First-principles data

DFT-r2SCAN gives La2Pt4In5 (#69) a Re(ε) at 633 nm of -2.0 and an ε″(633 nm) of 18.